Computed values

compound & space group & functional & remark & m$_{h}$* (harmonic average over directions) [m_0] \\
\hline
In2PSb & Cm & r²SCAN+D3(BJ) & doubtful: the gap is so narrow that the bands may be inverted & 0.062 \\